Calculated properties

Task: estimate the DFT (r2SCAN) result for a B–B defect pair (BSi–BGe) in zinc-blende Si<sub>0.5</sub>Ge<sub>0.5</sub> (space group F-43m) (alloy with ordered site occupancy).
Answer: minimum computed energy of the pair at 4.6 Å relative to the pair at its shortest separation (total charge -2) -0.64 eV

Task: estimate the hybrid DFT (HSE06) result for orthorhombic TiAg<sub>2</sub>Cs<sub>2</sub>Te<sub>4</sub> (space group C222) (remark: doubtful).
Answer: reciprocal of the direction-averaged inverse hole effective mass 0.712 mₑ

Q: What does hybrid DFT (HSE06) give for the monoclinic AgCaGe<sub>2</sub>O<sub>6</sub>(010) surface (space group C2/c) (terminated by 2 O, with Ag beneath, from the bulk band edges)?
A: The CBM depth below vacuum is 5.47 eV.

Task: estimate the r2SCAN with spin–orbit coupling result for tetragonal RuNiTi<sub>2</sub>Sb<sub>2</sub> (space group I-42d) (remark: The undoped crystal's own electrons and holes change the coefficient by 10 μV/K or more up to 10¹⁹ per cm³ at 600 K and up to 10²⁰ at 900 K, and the second set's often at heavier doping and lower temperature too. Those values, of which some even have their sign reversed, hang on the gap, and on giving electrons and holes the same relaxation time. HSE06 gives these bands a gap of 0.75 eV).
Answer: intrinsic Seebeck coefficient at room temperature with DOS scattering 375 μV/K, intrinsic Seebeck coefficient at 600 K with DOS scattering 82 μV/K and intrinsic Seebeck coefficient at 900 K with DOS scattering -32 μV/K

Task: estimate the DFT (r2SCAN) result for the antiperovskite TlSm<sub>3</sub>C(111) surface (Sm<sub>3</sub>Tl-terminated, with C beneath).
Answer: workfunction 3.53 eV

Task: estimate the DFT (r2SCAN) result for cubic Sn<sub>6</sub>Rh<sub>7</sub>Sc<sub>4</sub> (space group Im-3m).
Answer: volume per atom 18.2 Å3/atom

Task: estimate the r2SCAN with HSE06 band edges result for a Ge vacancy (VGe) in tetragonal ZnBeGe<sub>2</sub>As<sub>4</sub> (space group I-4) (crystallographic site 2b, atomic coordinates (0, 0, 0.5)) (remark: further charges may be stable).
Answer: spectral width of the emission at room temperature (h⁺ capture, initial q = -3) 0.17 eV

Task: estimate the DFT (r2SCAN) result for the tetragonal In<sub>5</sub>ZnLa(001) surface (space group P4/mmm) (terminated by a half layer of Zn, with 2 In beneath).
Answer: directionally averaged tensile surface stress 0.9 N/m

Task: estimate the DFT (r2SCAN) result for rhombohedral TaLi<sub>6</sub>KO<sub>6</sub> (space group R-3m).
Answer: formation energy relative to the convex hull 0.0 meV per atom, cohesive energy (E<sub>coh</sub>) 4.91 eV atom⁻¹, density ρ 4.27 g/cm3 and spin-orbit-corrected formation energy per atom -2.388 eV atom⁻¹

Q: What does DFT (r2SCAN) give for hexagonal Zr<sub>2</sub>N<sub>2</sub>Se (space group P6<sub>3</sub>/mmc)?
A: The formation energy relative to the convex hull is 0.0 meV per atom, the cohesive energy (E<sub>coh</sub>) is 6.59 eV atom⁻¹ and the density ρ is 6.27 g/cm3.

Q: What does r2SCAN+U give for Na3TiP3O9N (space group P1)?
A: The per-atom electron population of the occupied N(2p) states is 4.4 and the N 2p-band center vs. VBM (occupied states) is -6.59 eV.

Q: What does PET-OMat-S (machine-learned potential) give for monoclinic Ti<sub>2</sub>CoTe<sub>4</sub> (space group C2/m)?
A: The volume per atom is 22.8 Å3/atom.